According to r2SCAN+U+rVV10, Rb3Mo2Cl9 (P63/mmc) has a rms displacement along one axis at 298 K (Rb) of 0.181 Å, a rms displacement along one axis at 298 K (Mo) of 0.129 Å and a rms displacement along one axis at 298 K (Cl) of 0.164 Å.

According to r2SCAN+rVV10, Sr4SnTe5 (I4, #79) has a rms displacement along one axis at 298 K (Sr) of 0.114 Å, a rms displacement along one axis at 298 K (Sn) of 0.137 Å and a rms displacement along one axis at 298 K (Te) of 0.112 Å.